{"formula": "Np3PN6", "sg": "Cmc21", "xc": "r2SCAN", "saturation magnetisation μ_0M_s [T]": 0.70}
{"formula": "CrRu5Ga4", "sg": "P4/mmm", "xc": "r2SCAN", "magnetic moment [Bohr magnetons per atom]": 0.0}
{"formula": "Ca2ZnSbAs", "sg": "P21/m", "case": "T = 300 K", "xc": "r2SCAN+rVV10", "upper cut-off frequency enclosing 50% of the integrated spectral thermal conductivity κ(ω) for 100 nm grains [cm^-1]": 50, "upper cut-off frequency enclosing 90% of the integrated spectral thermal conductivity κ(ω) for 100 nm grains [cm^-1]": 121}
{"formula": "Ga2AlP2N", "sg": "Cm", "xc": "GW (G0W0@HSE06)", "computed direct band gap [eV]": 1.745}
{"formula": "CuCdAlTe3", "sg": "Cm", "xc": "r2SCAN and r2SCAN+rVV10", "ε(0)": 11}
{"formula": "MgIn5Ga4", "sg": "P4/mmm", "xc": "r2SCAN", "first-neighbor distance r(In–Ga) [Å]": 3.07, "first-neighbor distance r(Mg–In) [Å]": 3.14}
{"formula": "PdGeTe", "sg": "F-43m", "xc": "r2SCAN", "formation energy from the elements [eV atom⁻¹]": -0.2}
{"formula": "Ti5Ga2Sn", "sg": "Fmmm", "case": "Al replacing Sn, site fraction 1/4", "xc": "r2SCAN", "substitution energy [eV]": 0.5}
{"formula": "C3H4BN2Cl3", "sg": "P-1", "xc": "r2SCAN+rVV10", "splitting of the top two valence bands [eV]": 0.10}
{"formula": "Nb4W3Rh", "sg": "Pmmm", "xc": "r2SCAN", "unscreened free-carrier plasma energy ħω_p [eV]": 5.05, "lowest of the three principal unscreened plasma energies [eV]": 4.90, "ħω of the lowest plasmon [eV]": 14.48, "−ε′/ε″ (633 nm)": 0.41, "solar absorptance at zero transmittance [%]": 33, "visible transmittance T_vis at a film thickness of 10 nm [%]": 17}
{"formula": "Sr2MnPaS6", "sg": "P21/c", "xc": "r2SCAN", "normalized first moment of the occupied S 3p projected density of states about EF [eV]": -2.28}
{"formula": "La2Zn3Ga4Sn", "sg": "P-4m2", "xc": "r2SCAN", "spectral reflectance R(λ) at 450 nm [%]": 61, "spectral reflectance R(λ) at 550 nm [%]": 59, "spectral reflectance R(λ) at 633 nm [%]": 61, "spectral reflectance R(λ) at 650 nm [%]": 61}
{"formula": "RhCuZn4", "sg": "Cmcm", "xc": "r2SCAN", "ε′(633 nm)": -7.1, "imaginary part of the dielectric constant at a wavelength of 633 nm": 13}
{"formula": "Ba2Zn3In", "sg": "Fmmm", "xc": "r2SCAN", "plasma frequency [eV]": 3.25, "√⟨v_F²⟩ [×10⁵ m/s]": 3.73, "interconnect figure of merit ρλ [×10⁻¹⁶ Ω m²]": 21.0, "min. plasma freq. [eV]": 2.65, "Drude plasma energy (maximum over directions) [eV]": 3.53, "ρλ product along the best axis [×10⁻¹⁶ Ω m²]": 18.4}
{"formula": "Mn3FeSn2F12", "sg": "C2", "xc": "PBE0", "highest spin magnetic moment among all atomic sites [μ_B]": 4.428}
{"formula": "La2Rh4As3P", "sg": "P-4m2", "xc": "r2SCAN", "shear modulus G [GPa]": 55.8, "Young's modulus of elasticity [GPa]": 147, "Poisson's ratio": 0.32, "calculated density [g/cm³]": 8.60, "inverse volume compressibility [GPa]": 136, "universal anisotropy index A^U": 0.55}
{"formula": "RbKPbBr4", "sg": "I4mm", "xc": "r2SCAN+rVV10", "electron DOS effective mass [m₀]": 0.96, "effective density of states at the conduction band edge at 300 K [per cm³]": 2.4e+19, "energy difference between the first and second conduction bands [eV]": 0.00, "hole effective mass [m₀]": 0.32, "hole DOS mass mdh [m₀]": 1.0, "NV (300 K) [per cm³]": 2.5e+19}
{"formula": "V2WOs", "sg": "Fm-3m", "xc": "r2SCAN", "shear modulus G [GPa]": 141, "Young's modulus of elasticity [GPa]": 364}
{"formula": "SbAsP2", "sg": "Cm", "xc": "r2SCAN+rVV10", "EFG tensor eigenvalue Vzz for Sb [×10²¹ V/m²]": -19.3, "(Vxx − Vyy)/Vzz at the Sb site": 0.11, "absolute value of the nuclear quadrupole coupling constant of antimony [MHz]": 253, "highest Sb NQR frequency [MHz]": 75.7, "EFG tensor eigenvalue Vzz for As [×10²¹ V/m²]": -14.9, "(Vxx − Vyy)/Vzz at the As site": 0.31}
{"formula": "Y4IrSn3", "sg": "Pmm2", "xc": "r2SCAN", "C44 [GPa]": 29.5, "C55 [GPa]": 28.3, "C66 [GPa]": 66.0}
{"formula": "RbCuSe", "sg": "Pnma", "xc": "PBEsol", "shear modulus G [GPa]": 11, "Young's modulus of elasticity [GPa]": 29}
{"formula": "junction between CdS1−xSex (x = 0.4375) and MgSe, (001) orientation, at the in-plane lattice constant of CdS0.375Se0.625", "xc": "HSE06 + spin-orbit coupling", "CBO (MgSe relative to CdS0.5625Se0.4375) [eV]": 1.237, "VBO (CdS0.5625Se0.4375 relative to MgSe) [eV]": 0.509, "computed bandgap of CdS0.5625Se0.4375 [eV]": 1.699, "computed bandgap of MgSe [eV]": 3.445}
{"formula": "Sn2O3", "sg": "R-3", "case": "O vacancy, in the growth that favours it most", "xc": "r2SCAN+rVV10 with HSE06 band edges", "midgap formation energy [eV]": 1.49}
{"formula": "K3CuO2", "sg": "P41212", "xc": "r2SCAN", "B/G ratio": 2.16, "longitudinal sound velocity [km s⁻¹]": 4.29, "transverse acoustic velocity [km s⁻¹]": 2.29, "Debye sound velocity vD [km s⁻¹]": 2.56, "characteristic Debye temperature Θ [K]": 280, "glass limit of κ_lat [W m-1 K-1]": 0.67}
{"formula": "Pb2Hg2S3Te", "sg": "Pmmm", "xc": "SCAN", "electronic DOS in a window of about ±0.2 eV centered on the Fermi energy [states/eV per atom]": 0.282}
{"formula": "MoGeO2", "sg": "R-3m", "case": "under uniaxial strain of -2% in the [11-20] direction", "xc": "WC", "remark": "doubtful", "electronic DOS in a window of about ±0.2 eV centered on the Fermi energy [states/eV per atom]": 0.338}
{"formula": "Pd3V2S8", "sg": "P-3m1", "xc": "r2SCAN+rVV10", "vibrational free energy at 50 K [meV/atom]": 45, "vibrational free energy at 100 K [meV/atom]": 41, "vibrational free energy at 200 K [meV/atom]": 25, "vibrational free energy at 298 K [meV/atom]": 0.0, "vibrational free energy at 600 K [meV/atom]": -118, "vibrational free energy at 1000 K [meV/atom]": -332}
{"formula": "MoTe2", "sg": "P-6m2", "xc": "r2SCAN+rVV10", "lattice constant a [Å]": 3.537, "c-axis lattice parameter [Å]": 7.832, "calculated density [g/cm³]": 6.872, "average nearest-neighbor distance [Å]": 2.720, "expt.": "MoTe2 (hexagonal, P63/mmc): density 7.7 g/cm³ (298 K)"}
{"formula": "TaMo2O8", "sg": "Cm", "xc": "r2SCAN+U", "remark": "without LO-TO splitting", "top zone-centre optical mode [cm^-1]": 1028}
{"formula": "Aurivillius-phase SrBi2Ta2O9", "sg": "Cmc21", "case": "O vacancy, site 4a at 0 0.21 0.48", "xc": "r2SCAN with HSE06 band edges", "remark": "further charges may be stable", "E(2+/1+) - E_VBM [eV]": 3.75, "E_CBM - E(2+/1+) [eV]": 0.00, "E(1+/0) - E_VBM [eV]": 3.75, "E_CBM - E(1+/0) [eV]": 0.00}
{"formula": "Ba2RuO3", "sg": "Immm", "xc": "r2SCAN", "electron DOS effective mass [m₀]": 2.6, "effective density of states at the conduction band edge at 300 K [per cm³]": 1e+20, "energy separation to the next conduction band of the same spin [eV]": 0.57, "hole effective mass [m₀]": 3.1, "hole DOS mass mdh [m₀]": 3.1, "NV (300 K) [per cm³]": 1.4e+20}
{"formula": "HfFe2Al", "sg": "Fm-3m", "case": "under uniaxial strain of +1% in the [110] direction", "xc": "PBEsol+DMFT", "computed E_gap [eV]": 0.0}